First-principles data

Within r²SCAN+U, Ni2PdO3 (space group P-3m1, no. 164) is found to have an atomic volume of 9.9 Å^3/atom.
Within G0W0 from r²SCAN (with r²SCAN's spin-orbit coupling added), zinc-blende GaP (space group F-43m) is found to have a calculated spin-orbit-corrected G0W0 minimum direct gap of 2.87 eV and a calculated Eg,dir − Eg (G0W0+SOC) of 0.48 eV.
Within PBEsol, NbMo3 (space group P4/mmm) is found to have a lowest Γ-point phonon frequency excluding acoustic modes (imaginary reported as negative) of 170.6 cm⁻¹, an ab-plane electron-phonon resistivity at 300 K of 4.392 μΩ·cm, a 300 K lattice-scattering resistivity along c of 4.614 μΩ·cm, an EPC constant λ of 0.276 and an electronic mean free path ℓ at 300 K of 18.22 nm.
Within PBEsol+DMFT at 600 K, paramagnetic, GaCrO3 (space group R3c, no. 161) (double counting: following, kelvin: 600) is found to have a calculated energy gap of the paramagnetic state from dynamical mean-field theory of 3.0 eV, a largest persistent on-site moment along one axis in the paramagnetic DMFT solution of 2.9 Bohr magnetons and a largest single-axis instantaneous local moment from dynamical mean-field theory of 3.07 Bohr magnetons.